Computed values

* HgPtF₄ (space group I4/mcm): HSE06, on r2SCAN's cells pressure coefficient dE_g/dp of the HSE06 bandgap 60 meV per GPa, HSE06 band gap volume deformation potential -5.46 eV